We ran r2SCAN on ScSn2 (Cmcm) and found that its total spin moment is 0.00 μB per formula unit.
We ran PBE+D3(BJ) on Nb3VSe8 (P3m1) (remark: another spin order may be lower) and found that its total magnetic moment is 1.11 μB/formula unit.
We ran r2SCAN on K3Ba2Bi2H (I-4m2) and found that its total spin moment per formula unit is 0.00 μB.
When CaBe4O5 (C2) is calculated with r2SCANh, the total spin moment is 0.00 μB/formula unit.
When VIr3B4 (P63/m) is calculated with PBE (remark: another spin order may be lower), the net moment m per formula unit is 1.72 μB.
When LaMn4Ge6 (Cm) is calculated with r2SCAN, the magnetic moment is 7.07 μB/formula unit.
When VTe2 (vanadium ditelluride) (P-3m1) is calculated with rVV10+SOC (remark: other calculations of this phase find no net moment), the M_tot is 1.20 μB per formula unit.
When HfV3N4 (Cmmm) is calculated with PBEsol (remark: another spin order may be lower), the net moment is 0.73 μB/formula unit.